Simulation summary

Crystal	Case	Functional	Mean-field Néel temperature from disordered spins [K]
Mn2Ta Laves phase	transition: Néel	r²SCAN disordered spins	852